{"formula": "Cr5Al2CN2", "sg": "No. 166", "case": "treated as non-magnetic", "xc": "GGA-PBEsol", "cell parameter a [angstrom]": 2.835, "cell length c [angstrom]": 44.41, "calculated density [g/cm^3]": 5.703, "mean nearest-neighbour distance [angstrom]": 2.072}
{"formula": "Ba2BN2H", "sg": "No. 166", "xc": "HSE", "cell parameter a [angstrom]": 4.295, "cell length c [angstrom]": 24.93, "calculated density [g/cm^3]": 3.934, "mean nearest-neighbour distance [angstrom]": 2.071}